Calculated properties

Formula	Space group	Functional	Result
WCo2Ni	P4/mmm, no. 123	r2SCAN meta-GGA	states at the Fermi level per eV per atom of its element (W 5d) 0.54; states at the Fermi level per eV per atom of its element (Co 3d) 0.37; states at the Fermi level per eV per atom of its element (Ni 3d) 0.29
Sc6Sn2Sb	P-62m, no. 189	r2SCAN meta-GGA	states at the Fermi level per eV per atom of its element (Sc 3d) 0.95; states at the Fermi level per eV per atom of its element (Sn 5s) 0.004; states at the Fermi level per eV per atom of its element (Sn 5p) 0.16; states at the Fermi level per eV per atom of its element (Sb 5s) 0.017; states at the Fermi level per eV per atom of its element (Sb 5p) 0.077